Formula; Symmetry; Case; Functional; Remark; Result
monoclinic RbThSe₂F; P2₁/m; F vacancy hopping, ion charge: -1, path: the easiest; HSE06 on a learned potential's paths; -; migration barrier 0.95 eV
diamond-cubic carbon; Fd3̄m; diffusion of C-site In via C vacancies, q=+1; HSE06; At the highest saddle the closed shell isn't the lowest electronic state; 3D migration barrier 11.26 eV
La2O3; -; As migration by the interstitial mechanism, hexagonal, charge +3; r2SCAN; "The lowest form's or the saddle's largest moves, in the smaller cell and then in HSE06, add up to over 0.8 Å, so HSE06's value is less sure; this method missed its lab check"; migration energy barrier Em within the (0 0 1) plane 2.27 eV
α-quartz germania; P3₁21; interstitial F diffusion, q=+1; HSE06; -; E_mig along [0 0 1] 1.45 eV